Ti2CCl2 (P-3m1) by rVV10 => unit-cell volume 78.80 Å³, number of atoms in the cell 5
Ta4Sb2AsP (P-3m1) by HISS (remark: doubtful: it relaxed to a cell whose proportions differ from the given one's by over 8%) => unit-cell volume 153.5 Å³, number of formula units Z 1
Sc6Sb2PS3 (C2/m) by OFR2 => unit-cell volume 479.7 Å³, number of formula units Z 2
Ba2Mn2Sb2O (P63/mmc) by PET-OMat-S (machine-learned potential) (remark: not the ground state) => unit-cell volume 407.8 Å³, number of atoms in the cell 14